DFT results

1. Ca₂MnTiO₆ (#14): r2SCAN+U unit cell volume (Z = 2) 215.0 Å³, volume per atom 10.75 Å³
2. TaNb₂Au₆Pb₃ (#65): SOGGA unit cell volume 467.4 Å³, number of atoms in the cell 24
3. Tl₃NiCl₅ (#63): r2SCAN+U unit cell volume 961.6 Å³, number of formula units Z 4, volume per atom 26.71 Å³
4. NiAl₂Cl₈ (#15): r2SCAN+U+rVV10 unit cell volume 1076 Å³, number of formula units Z 4, volume per atom 24.46 Å³
5. FeAl₃O₆ (#7): r2SCAN+U unit cell volume (20 atoms) 178.2 Å³, volume per atom 8.910 Å³
6. Ti₄Fe₃RuAl₈ (#215): vdW-DF2 unit cell volume (16 atoms) 229.5 Å³
7. CaNi₂Al (#166): MS1 unit cell volume (hexagonal axes, 12 atoms) 218.1 Å³, volume per atom 18.17 Å³
8. Ho₃Mg₃RhGa₂H (#38): r²SCAN unit cell volume 390.2 Å³, number of formula units Z 2
9. Mn3TeO6 (R-3): r2SCAN+rVV10 unit cell volume (hexagonal axes) 714.6 Å³, number of atoms in the cell 60
10. RbKCaPbO4 (P2/m): r²SCAN unit cell volume 131.4 Å³, number of formula units Z 1
11. GaAlB2N4 (Pmm2): LDA unit cell volume 74.95 Å³, number of atoms in the cell 8
12. rock-salt GeSe (Fm-3m): PBEsol+SOC unit cell volume (Z = 4) 172.7 Å³